We ran DFT (r2SCAN) on LiScTi2O6 (space group R3) and found that its mass per unit volume is 3.84 g/cc and its atomization energy per atom is 6.53 eV/atom.
When rutile ZnF$_2$ (space group P4$_2$/mnm, no. 136) is calculated with DFT (r2SCAN), the mass per unit volume is 4.94 g/cc and the atomization energy per atom is 3.64 eV/atom. As measured, it has a density of 4.84 g/cm³ (tetragonal) and a cohesive energy of 244.8 kcal/mol.
When Te-I is calculated with r2SCAN+rVV10, the mass per unit volume is 6.19 g/cc, the formation energy with respect to competing phases is -2 meV atom⁻¹ and the atomization energy per atom is 2.51 eV/atom. Measurements on it find a density of 6.25 g/cm³ (metallic, 293 K) and a cohesive energy of 196.73 kJ/mol, or 2.039 eV per atom (enthalpy of atomization at 298 K).
When Sc3SbSe2 (space group C2/c) is calculated with DFT-PBEsol, the mass per unit volume is 5.41 g/cc, the formation energy with respect to competing phases is 37 meV atom⁻¹ and the D(E$_F$) is 0.50 per eV per atom.
We ran DFT (r2SCAN) on InAlSn (space group P3, no. 143) and found that its mass per unit volume is 5.38 g/cc, its atomization energy per atom is 3.05 eV/atom and its D(E$_F$) is 0.29 per eV per atom.
When amorphous (In$_2$O$_3$)$_{0.716}$(Ga$_2$O$_3$)$_{0.119}$(HfO$_2$)$_{0.165}$ is calculated with r2SCAN+rVV10 (remark: a learned potential made the glass), the dens. is 6.97 g/cc.
We ran DFT (r2SCAN) on Sc2TiFe5Co (space group P-3m1) and found that its mass per unit volume is 6.24 g/cc, its formation energy with respect to competing phases is 12 meV atom⁻¹, its atomization energy per atom is 4.76 eV/atom and its D(E$_F$) is 0.46 per eV per atom.
We ran DFT (r2SCAN) on LiAuSn (space group P6$_3$/mmc, no. 194) and found that its mass per unit volume is 9.24 g/cc, its formation energy with respect to competing phases is 0 meV atom⁻¹, its atomization energy per atom is 3.18 eV/atom and its D(E$_F$) is 0.25 per eV per atom.